{"formula": "rhombohedral antimony(III) selenide", "xc": "r2SCAN+D4", "unit cell volume (hexagonal axes, Z = 3) [Å³]": 410.5, "volume per atom [Å³]": 27.37}
{"formula": "rhombohedral AsGaNSb", "sg": "#160", "xc": "PBEsol", "unit cell volume (hexagonal axes, 12 atoms) [Å³]": 235.3, "volume per atom [Å³]": 19.60}